Computed values

We ran r2SCAN on the F_O + O_F antisite pair in cesium difluorophosphate (Pnma, No. 62) (charge: 0) and found that its energy to exchange two nearby atoms is 0.12 eV.
When Ca2Ir3In9 (Cmcm, No. 63) is calculated with r2SCAN, the theoretical band gap is 0.0 eV.
When Be2SSe (P-4m2) (+1% biaxial strain in the (100) plane) is calculated with r2SCAN, the lowest optical phonon at the zone centre (negative if imaginary) is 192.5 cm⁻¹, the mean lattice thermal conductivity at 300 K is 71.49 W/(m K), the lattice thermal conductivity across the c axis at 300 K is 77.87 W/(m K), the lattice thermal conductivity along the c axis at 300 K is 58.74 W/(m K) and the mean lattice thermal conductivity at 300 K with a single isotope of each element is 86.70 W/(m K).
We ran HSE06 with spin–orbit coupling on hole transport in CsLi2Cl3 (Pbcn, No. 60) and found that its Seebeck coefficient at 300 K (doping 1e+18 per cm³) is 674 μV/K, its Seebeck coefficient at 300 K (doping 1e+19 per cm³) is 476 μV/K, its Seebeck coefficient at 300 K (doping 1e+20 per cm³) is 280 μV/K and its Seebeck coefficient at 300 K (doping 1e+21 per cm³) is 109 μV/K.
We ran r2SCAN+rVV10 on Yb3SbIBr2 (P4/mmm) and found that its energy of formation is -1.7 eV/atom.
When SrZr4(AsO4)6 (R-3, No. 148) is calculated with r2SCAN, the percent change of axes for 1 percent of volume (a) is 0.49 and the percent change of axes for 1 percent of volume (c) is 0.02.
We ran optPBE-vdW on the Pb_Bi defect (next to 3 Bi and 3 Se) in SnBiSe (P3m1, No. 156) (1 in 8) (remark: doubtful: it includes the strain energy of another functional's geometry) and found that its substitution energy is 0.2 eV.
When Na2InGaSe4 (I-42m, No. 121) is calculated with HSE06, the volume is 29 Å³/atom.
When the (110) surface of Na4SnTe4 (P-421c) is calculated with r2SCAN, the surface energy is 0.2 J/m2.
When RuIn3 (P42/mnm) (+0.75% biaxial strain in the (110) plane) is calculated with PBEsol, the volume is 22 Å³/atom.
We ran r2SCAN+rVV10 on SnSe3 (P21/m, No. 11) (at 300 K) and found that its lattice thermal conductivity is 0.95 W/(m K), its isotopically pure lattice thermal conductivity is 0.95 W/(m K), its lattice thermal conductivity in 100 nm grains is 0.83 W/(m K), its lattice thermal diffusivity is 0.64 mm²/s, its isochoric heat capacity is 1.47 MJ/(m³ K) and its heat capacity weighted anharmonic linewidth percent of frequency is 4.2.
When Sr2RuCuZn6 (C2/m, No. 12) is calculated with PET-MAD-S 1.6 (machine-learned potential), the volume is 20 Å³/atom.
When the (10-11) surface plane of Nb2V3Cr (R-3m, No. 166) (V2Cr-terminated, with Nb beneath) is calculated with r2SCAN, the work function is 4.6 eV.
We ran r2SCAN on Hf4Co2Ga5 (P2/m, No. 10) and found that its nearest neighbours (Co–Ga) is 2.54 Å, its nearest neighbours (Hf–Co) is 2.56 Å and its nearest neighbours (Ga–Ga) is 2.64 Å.
We ran HSE06 on SrBi2ZrO6 (R-3, No. 148) and found that its theoretical band gap is 3.8 eV.
We ran r2SCAN+rVV10 on Ba2RhPd3Bi4 (P-4m2, No. 115) and found that its theoretical band gap is 0.0 eV.
When the In_Cd defect in Cd2SeS (P-4m2, No. 115) (in the growth that favours it most) is calculated with r2SCAN+rVV10 with HSE06 band edges, the formation energy with Fermi level at valence band top (charge +1) is -1.39 eV and the formation energy with Fermi level at valence band top (charge 0) is 0.35 eV.
When CoZn3 (P63/mmc, No. 194) is calculated with r2SCAN, the plasma frequency is 3.65 eV, the rms Fermi velocity is 4.07 ×10⁵ m/s, the resistivity times mean free path is 16.1 ×10⁻¹⁶ Ω m², the lowest plasma frequency is 2.59 eV, the highest plasma frequency is 4.07 eV and the resistivity times mean free path along best axis is 13.2 ×10⁻¹⁶ Ω m².
We ran r2SCAN0 on gadolinium aluminate perovskite and found that its energy of formation is -3.6 eV/atom. When it is measured, the formation enthalpy is -1785 kJ/mol (perovskite, 298 K).
We ran r2SCAN on Mn5ZnGa2 (I4/mmm) and found that its log moment slope with log volume is 1.27.
When the neutral Zn_Mg defect (site 3 of 3) in Mg5ZnO6 (P4/mmm, No. 123) (48-atom cell, from the pure elements) is calculated with PBEsol, the defect formation energy is 2.8 eV.
When RbTmCl4 (C2/c, No. 15) is calculated with r2SCAN+rVV10 (remark: 4f levels left out), the energy above hull is 42 meV/atom and the density is 3.56 g/cm³.
When CsTlCaBr6 (P312, No. 149) is calculated with r2SCAN+rVV10, the electron mass (in the ab plane) is 1.1 m_e and the electron mass (along c) is 1.2 m_e.
We ran r2SCAN+rVV10 on PCl3 (Pnma) and found that its energy above hull is 0.0 meV/atom, its cohesive energy is 2.74 eV/atom and its density is 2.07 g/cm³.
When body-centered tetragonal In(101) on an orthorhombic Cu3Sn(100) substrate is calculated with r2SCAN+rVV10, the work of separation is 1.42 J/m², the shortest distance across is 2.70 Å and the contact potential is -0.904 eV.
We ran r2SCAN with HSE06 band edges on ZrSi2 on top of InAs(001) (remark: this method failed a lab check: a barrier's change between two contacts on one III–V crystal; this method failed a lab check: a barrier's change between two nitrides or other such compounds on Si or Ge) and found that its electron barrier is -0.584 eV and its hole barrier is 0.833 eV.
When FeNi3S4 (P-43m, No. 215) is calculated with r2SCAN (remark: doubtful), the lowest optical phonon at the zone centre (negative if imaginary) is 111.3 cm⁻¹.
We ran r2SCAN+rVV10 on Rb2PrCl5 (Pnma, No. 62) and found that its bulk modulus is 22 GPa.
When electrons trapped by the film itself in Al42.86O42.86N14.29 glass (mean over sites) is calculated with r2SCAN (remark: the same calculation in HSE06 failed its lab check in oxides; a learned potential made the glass), the transition level above valence band (0/-1) is 4.13 eV, the transition level above valence band (-1/-2) is 3.58 eV and the transition level above valence band (0/-2) is 3.85 eV.
When MnRu2Al3 (P4/mmm) is calculated with HSE06, the net moment is 0.7 μB/atom.
We ran HSE06 on the Ga_Si defect in LiGaSi2O6 clinopyroxene (C2/c, No. 15) (remark: The perfect crystal gains by a distortion that a defect or a carrier set off in another calculation, so it is probably unstable at 0 K, and these numbers are for the undistorted form) and found that its transition level above valence band (0/-1) is 1.35 eV and its transition level below conduction band (0/-1) is 5.17 eV.
We ran r2SCAN with HSE06 band edges on the H_i defect in Sn3GeO8 (Immm, No. 71) (in the growth that favours it most) and found that its formation energy with Fermi level at valence band top (charge +1) is -1.85 eV and its formation energy with Fermi level at valence band top (charge 0) is 1.00 eV.